Q: What does r²SCAN give for K<sub>2</sub>COS<sub>2</sub>·2H<sub>2</sub>O [#1]?
A: The unit-cell volume (12 atoms) is 191.0 Å³.

Q: What does PBE give for fluorite-type SnO2 [Fm-3m]?
A: The unit-cell volume (Z = 4) is 136.6 Å³.

Q: What does r²SCAN give for YLuSi<sub>2</sub>O<sub>7</sub> [#5]?
A: The unit-cell volume is 281.9 Å³ and the number of formula units Z is 2.

Q: What does r²SCAN give for UCuSn [P63/mmc]?
A: The unit-cell volume is 120.9 Å³ and the number of formula units Z is 2.

Task: estimate the PET-OMat-S+D3(BJ) (machine-learned potential) result for InAl<sub>2</sub>P<sub>3</sub> [#156].
Answer: unit-cell volume (Z = 1) 131.3 Å³

Task: estimate the revTPSS result for Ni<sub>2</sub>NbAl [#225].
Answer: unit-cell volume (16 atoms) 208.6 Å³ and volume per atom 13.04 Å³

Task: estimate the HSE06 result for SrLaCuSe<sub>3</sub> [#11].
Answer: unit-cell volume 332.1 Å³ and number of formula units Z 2

Task: estimate the PBEsol result for MnFePt<sub>2</sub>Ni<sub>4</sub> [#25].
Answer: unit-cell volume 96.58 Å³ and number of formula units Z 1

Task: estimate the PET-MAD-S 1.6 (machine-learned potential) result for Cd<sub>3</sub>SSe<sub>2</sub> [#164].
Answer: unit-cell volume 131.9 Å³, number of formula units Z 1 and volume per atom 21.98 Å³

Task: estimate the PET-OMat-S+D3(BJ) (machine-learned potential) result for CuAlCl<sub>2</sub>Br<sub>2</sub> [#8].
Answer: unit-cell volume (12 atoms) 275.9 Å³ and volume per atom 22.99 Å³

Task: estimate the PET-OMat-S+D3(BJ) (machine-learned potential) result for MgCdSeS [#7].
Answer: unit-cell volume 195.0 Å³ and number of formula units Z 2

Q: What does PBEsol give for BaFe2HfO6 [P4/mmm]?
A: The unit-cell volume (10 atoms) is 105.6 Å³.

Q: What does r2SCAN+rVV10 give for Zn<sub>3</sub>SnSe<sub>5</sub> [#21]?
A: The unit-cell volume is 2648 Å³ and the number of atoms in the cell is 108.

Task: estimate the r2SCAN+U+rVV10 result for gadolinium cuprate [#139].
Answer: unit-cell volume 177.1 Å³ and number of atoms in the cell 14

Q: What does r²SCAN give for TiNi<sub>2</sub> [#139]?
A: The unit-cell volume (6 atoms) is 73.02 Å³.

Task: estimate the r²SCAN result for NaLaVO4 [P4/nmm].
Answer: unit-cell volume (14 atoms) 178.9 Å³